Calculated properties

YAgTe$_{2}$ [No. 113] | r2SCAN | E$_{f}$: -1.09 eV/atom
SrNiZnGe2 [I-4m2] | r2SCAN | shortest Ni–Ge bond length: 2.47 angstrom | shortest Zn–Ge bond length: 2.47 angstrom | shortest Sr–Ge bond length: 3.26 angstrom